Computed values

At the r2SCAN+rVV10 level, C2H3N3O5SZn2 (Pnma, No. 62) shows a mean Bader effective charge QB of Zn of 1.39 e, a mean Bader effective charge QB of C of 1.10 e, a mean Bader effective charge QB of O of -1.39 e, a mean Bader effective charge QB of N of -1.01 e, a mean Bader effective charge QB of H of 0.31 e and a mean Bader effective charge QB of S of 4.07 e.
According to r2SCAN+U, Ca2NiPoO6 (P21/c) has an electric field gradient (EFG) Vzz at calcium nuclei of -2.65 ×10²¹ V/m², a quadrupole asymmetry parameter for calcium of 0.41, a Ca NQCC (absolute value) of 2.62 MHz, a highest zero-field quadrupole resonance frequency of the Ca nuclei of 0.551 MHz, an electric field gradient (EFG) Vzz at nickel nuclei of -0.50 ×10²¹ V/m² and a quadrupole asymmetry parameter for nickel of 0.23.
According to r2SCAN, RaBr2F8 (I-4) has an energy above the convex hull of 0.0 meV/atom, a crystal binding energy relative to isolated atoms of 2.87 eV/atom, a crystallographic density Dx of 4.56 g cm⁻³ and a SOC-corrected formation energy of -1.850 eV/atom.
At the r2SCAN level, Cu2RhS4 (Imma) shows a formation energy from the elements of -0.35 eV/atom.
According to r2SCAN, TaNbSn (I4mm) has a bare Drude plasma energy of 4.09 eV, a smallest principal Drude plasma energy ħω_p of 3.89 eV, a lowest plasmon frequency of 7.61 eV, a total solar absorptance of an opaque surface of 45 %, a visible light transmittance of a 10 nm film of 20 % and a spectral width of the hyperbolic regime of 0.00 eV.
At the r2SCAN level, BaSrWAlO6 (F-43m, No. 216) shows a DOS within ~0.4 eV of EF of 0.447 states/eV per atom, a highest Γ-point phonon frequency of the simulation cell of 814.2 cm⁻¹ and a ΔE_mix vs. Fm-3m Ba2WAlO6 and Fm-3m Sr2WAlO6 of 9.112 meV/atom.
According to r2SCAN, Y12Ni6Pt (Im-3) has a volume magnetization μ0M of 0.10 T and a spin polarization P at the Fermi energy of -19 %.
According to r2SCAN, BaMgAu2Al2 (P-3m1, No. 164) has a worst-axis ρ0λ of 228 ×10⁻¹⁶ Ω m².
According to PET-MAD-S 1.6 (machine-learned potential), ZrWSi (Ima2, No. 46) (remark: without LO-TO splitting) has a top zone-centre optical mode of 403 cm⁻¹.
At the r2SCAN level, ZrAu6In (C2/m) shows an elastic stiffness C11 of 199 GPa, an elastic stiffness C12 of 125 GPa, an elastic stiffness C13 of 111 GPa, an elastic stiffness C22 of 164 GPa, an elastic stiffness C23 of 129 GPa and an elastic stiffness C33 of 157 GPa.
At the r2SCAN level, HfPt9Zn2 (P4/mmm) shows an absorption cross section per unit volume of a small sphere in water from 400 to 700 nm of 9.6 μm²/μm³ and an absorption cross section per unit volume of a small sphere in water from 700 to 1350 nm of 5.0 μm²/μm³.
According to r2SCAN+rVV10, K3Ag2PdCl9 (P-3m1) has an Ag-4d N(EF) per eV per Ag atom of 0.30, a Pd-4d N(EF) per eV per Pd atom of 0.38 and a Cl-3p N(EF) per eV per Cl atom of 0.15.
According to PBE0, the Li_Ga-V_O complex in beta-Ga2O3 (C2/m, No. 12) has a binding energy of the complex ((Li_Ga-V_O)^{2+} formed from Li_Ga^{0} + V_O^{2+}, positive = bound) of 1.16 eV, a binding energy of the complex ((Li_Ga-V_O)^{+} formed from Li_Ga^{-} + V_O^{2+}, positive = bound) of 1.88 eV, a binding energy of the complex ((Li_Ga-V_O)^{0} formed from Li_Ga^{2-} + V_O^{2+}, positive = bound) of 2.52 eV and a binding energy of the complex ((Li_Ga-V_O)^{2-} formed from Li_Ga^{2-} + V_O^{0}, positive = bound) of 0.91 eV.
According to HSE06, SrCaZn2F8 (I-4) has a high-frequency dielectric constant ε∞ of 2.16, an index of refraction (n) of 1.47, a Δn of 0.006, a R (below Eg) of 0.036 and an electronic polarisability of 10.8 Å³ per formula unit.
According to PET-MAD-S 1.6 (machine-learned potential), Fr5HF4 (I4/m, No. 87) (remark: without LO-TO splitting) has a top zone-centre optical mode of 317 cm⁻¹.
At the r2SCAN level, Pu(NO2)3 (R3m, No. 160) shows a VB1–VB2 splitting in the spin channel of the VBM of 0.15 eV.
According to r2SCAN, Fe3Pt12Zn (P4/mmm, No. 123) has an average Bader volume per Fe atom of 9.5 Å3, an average Bader volume per Pt atom of 16.4 Å3 and an average Bader volume per Zn atom of 9.8 Å3.
At the r2SCAN with HSE06 band edges level, the point defect B_i in Li2B6O9F2 (Cc, No. 9) (remark: further charges may be stable) shows a no. of unpaired e⁻ (charge +3) of 0.00, a no. of unpaired e⁻ (charge +1) of 0.00, a no. of unpaired e⁻ (charge 0) of 1 and a no. of unpaired e⁻ (charge -1) of 0.00.
At the r2SCAN+rVV10 level, CsBe11Hf12VTe12 (Cm) shows a net spin moment of 0.00 Bohr magnetons per atom.
According to MACE-MPA-0 (machine-learned potential), MgAl2TiO6 (R3, No. 146) has a lowest zone-center optical phonon frequency (negative if imaginary) of 223.4 cm⁻¹.
At the r2SCAN+rVV10 level, P63/mmc Tc(0001) covered by Pm-3m ZrIr3(111) shows an ideal work of separation (W_sep) of 5.73 J/m^2, a shortest nearest-neighbor distance across the interface of 2.62 Å and a work function difference (ZrIr3 minus Tc) of 0.0791 eV.
At the r2SCAN level, Ba2La4CuPtO10 (Cmmm, No. 65) shows a phonon cut-off frequency ν_max of 703 cm⁻¹, a mean vibrational frequency of 253 cm⁻¹, a Debye temperature from the first moment of the phonon density of states of 485 K, a largest phonon band gap of 0 cm⁻¹, a zero-point energy of 47.0 meV/atom and a gravimetric heat capacity at constant volume (298 K) of 0.309 J/g·K.
At the r2SCAN level, Li2O (Fm-3m, No. 225) (at 600 K) shows a 100 × F_cubic/F_harmonic at classical thermal displacements of 25, a 4ph percentage of the scattering rate of heat-carrying modes of 20 and a wave-like tunneling share of κL in percent of 10.
At the r2SCAN+rVV10 level, Cs4SnGeS6 (Cm, No. 8) shows an elastic stiffness C46 of -0.2 GPa.